First-principles data

With rVV10, we obtain for a sheet of monoclinic Pt3SeS5 [#8] (2L) (remark: doubtful) a surface ionisation energy of 5.52 eV.
With r2SCAN+U, we obtain for the (10-11) surface of CoAs2O6 [P-31m] (ending in O over O and As, from the bulk band edges) a surface ionisation energy of 8.04 eV.
With DFT (r2SCAN), we obtain for the (110) surface of tetragonal PbTiO3 [P4mm] (ending in half a plane of O over PbTiO, from the bulk band edges) a surface ionisation energy of 6.06 eV. Measurements on PbTiO3 (P4mm) find a surface ionisation energy of 6.9 eV (valence band maximum relative to vacuum).
Calculations on the (001) surface of Ge(SeO3)2 [P21/c] (ending in O over Se, from the bulk band edges) with hybrid DFT (HSE06) yield a surface ionisation energy of 9.22 eV.
Calculations on trigonal BaCa2Sb2(0001) surface [#164] (top layer Ca, then Sb, from the bulk band edges) with r2SCAN+rVV10 yield a surface ionisation energy of 3.30 eV.
With DFT (r2SCAN), we obtain for monoclinic neodymium niobate(010) surface [#15] (top layer 2 O, then Nd, from the bulk band edges) (remark: 4f levels left out) a surface ionisation energy of 7.31 eV.
With r2SCAN+rVV10, we obtain for sulvanite Cu3NbTe4(100) surface [#215] a surface ionisation energy of 4.56 eV.
Calculations on rhombohedral Mg2Ni3O8(0001) surface [#166] (NM calculation) with r2SCAN+U yield a surface ionisation energy of 4.98 eV.
Calculations on orthorhombic MgZnS2(110) surface [#33] (top layer MgS, then ZnS, from the bulk band edges) with hybrid DFT (HSE06) yield a surface ionisation energy of 6.88 eV.
Calculations on orthorhombic dysprosium orthoferrite(100) surface [#62] (top layer 2 O, then Dy, from the bulk band edges) with r2SCAN+U (remark: 4f levels left out) yield a surface ionisation energy of 6.26 eV.
With r2SCAN+U, we obtain for the (110) surface of Sr3ZnCoO6 [C2/c] (ending in Sr over O, from the bulk band edges) a surface ionisation energy of 4.13 eV.
With rMS-RPBEl, we obtain for a sheet of PbFI an ionisation energy of 6.51 eV.
Calculations on tetragonal Cs2AgGaBr4Cl2(112) surface [#139] with r2SCAN+rVV10 yield a surface ionisation energy of 6.20 eV.
Calculations on monoclinic BiIn3S6(010) surface [#11] (film thickness 3.9 Å) with HISS+SOC yield a surface ionisation energy of 7.16 eV.
Calculations on hexagonal KZnAs(11-20) surface [#194] (top layer a half-occupied layer of KZnAs, then KZnAs, from the bulk band edges) with r2SCAN+rVV10 yield a surface ionisation energy of 3.73 eV.
With hybrid DFT (HSE06), we obtain for orthorhombic CuGaTeS(101) surface [#24] (top layer Te, then Ga, from the bulk band edges) a surface ionisation energy of 5.29 eV.
Calculations on the (11-20) surface of HgCdTe2 [R3m] (ending in HgCdTe2 over HgCdTe2, from the bulk band edges) with hybrid DFT (HSE06) yield a surface ionisation energy of 5.43 eV.
Calculations on the (210) surface of KH [Fm-3m] (ending in half a plane of KH over KH, from the bulk band edges) with DFT (r2SCAN) yield a surface ionisation energy of 4.12 eV.
Calculations on cubic Mg3ZnSe4(211) surface [#215] (top layer a half-occupied layer of Mg2Se2, then MgZnSe2, from the bulk band edges) with hybrid DFT (HSE06) yield a surface ionisation energy of 7.27 eV.
Calculations on the (011) surface of BaPr2NiO5 [Immm] (ending in half a plane of Ba over O, from the bulk band edges) with r2SCAN+U (remark: 4f levels left out) yield a surface ionisation energy of 3.12 eV.
Calculations on orthorhombic ScAlN2(110) surface [#26] (top layer ScAlN2, then ScAlN2, from the bulk band edges) with DFT (r2SCAN) yield a surface ionisation energy of 4.55 eV.
Calculations on the (10-11) surface of InSiO3 [P-31m] (ending in O over O and In, from the bulk band edges) with hybrid DFT (HSE06) yield a surface ionisation energy of 7.54 eV.
With DFT (r2SCAN), we obtain for monoclinic Sr2Pt(OH)8(010) surface [#14] (top layer H, then O, from the bulk band edges) a surface ionisation energy of 4.97 eV.
With mTASK, we obtain for a sheet of Al2Si2P3Br3 (remark: doubtful) an ionisation energy of 6.46 eV.